## hexagonal zinc telluride ZnTe (P6₃mc)
r2SCAN+rVV10 results
energy above the hull (EAH): 0.0 meV per atom
E_coh per atom: 2.63 eV per atom
density: 5.70 g/cm^3
DFT+SOC formation energy: -0.523 eV per atom
measured: ZnTe (F-43m): cohesive energy = 107 kcal/mol, density = 5.636 g/cm³ (300 K), formation enthalpy = -119.3 kJ/mol (298 K)

## monoclinic yttrium bismuth selenide YBi₃Se₆ (P2₁/m)
r2SCAN+rVV10 results
stiffness coefficient c11: 78.1 GPa
stiffness coefficient c12: 30.9 GPa
stiffness coefficient c13: 30.2 GPa
stiffness coefficient c22: 87.9 GPa
stiffness coefficient c23: 21.7 GPa
stiffness coefficient c33: 50.4 GPa

## triclinic CuCsI₂Cl₆ (P-1)
HSE06 results
calculated band gap in one spin channel: 2.33 eV

## tetragonal Eu-Ca-Zn compound EuCa₃Zn₂ (P4mm)
r²SCAN results
atomic volume: 30.7 A^3/atom